Computed values

Calculations on Ta(110) on top of Li3PO4(010) with r2SCAN+rVV10 (remark: this method failed its lab check) yield a W_sep of 0.87 J m⁻², an effective work of adhesion min(W_sep, 2γ_metal) of 0.87 J m⁻² and a wetting angle θ of 134 degrees.
Calculations on ScCoGe in Pnma with DFT (r2SCAN) yield a formation energy from the elements of -0.69 eV/atom.
With r2SCAN+U, we obtain for monoclinic Mn2Ti3O8 in C2/m (at 300 K) a frequency at which the normalised accumulated lattice thermal conductivity for 100 nm crystallites reaches 50% of 81 cm⁻¹ and a frequency at which the normalised accumulated lattice thermal conductivity for 100 nm crystallites reaches 90% of 279 cm⁻¹.
Calculations on orthorhombic Cs2MnTiTe4 in Fddd with r2SCAN+rVV10 yield a local magnetic moment on Mn of 4.24 Bohr magnetons and a local magnetic moment on Ti of 0.28 Bohr magnetons.